Simulation summary

Task: estimate the r2SCAN result for Fr$_{4}$NpF$_{10}$ in I4/m.
Answer: energy above hull 0.0 meV/atom, density 5.88 g/cm³ and formation energy with spin-orbit coupling -3.096 eV/atom

Q: What does r2SCAN+rVV10 and r2SCAN give for CuAu-I-type Ga$_{2}$SbAs?
A: The strongest infrared line is 245 cm-1, the strongest infrared line's intensity is 408 km/mol, the total infrared intensity is 590 km/mol and the highest polar longitudinal frequency is 260 cm-1.